Simulation summary

Within CHGNet 0.3.0 (machine-learned potential), Al4AsS3 (I4/mmm) (+3.6% uniaxial strain parallel to [001]) is found to have a ΔE vs. the undeformed cell of 6.539 meV/atom and a tension-positive uniaxial stress of -0.431 GPa.

AlGaCo2Fe2Mn2 (P-4m2) was studied in r2SCAN meta-GGA, where its reflectance (λ = 450 nm) equals 40 %, its reflectance (λ = 550 nm) equals 55 %, its reflectance (λ = 633 nm) equals 56 % and its reflectance (λ = 650 nm) equals 57 %.